Calculated properties

1. CaLa₂C₆ (calcium lanthanum carbide) (P2₁/c, monoclinic): r²SCAN magnetic moment 0.00 μB per formula unit
2. Cu₂CdSiS₄ (P4̄2m, tetragonal): HSE06 magnetic moment 0.00 μB per formula unit
3. Fe₅Co₃Pt₂ intermetallic (R3̄m, rhombohedral): r²SCAN (remark: another spin order may be lower) magnetic moment 22.26 μB per formula unit
4. LaNi2Ge2 (C2/c): r²SCAN magnetic moment 0.00 μB per formula unit
5. Ba₂BiCu₄O₈ (barium bismuth copper oxide) (Cmmm, orthorhombic): r²SCAN magnetic moment 0.00 μB per formula unit
6. LiSnF₃ (lithium tin fluoride) (R3̄, rhombohedral): HSE06+D3 magnetic moment 0.00 μB per formula unit
7. AgSi₂AsS₆ (C2/c, monoclinic): r²SCAN magnetic moment 0.00 μB per formula unit
8. CaCe₃S₄ (calcium cerium sulfide) (Cmmm, orthorhombic): PBEsol (remark: another spin order may be lower) magnetic moment 2.23 μB per formula unit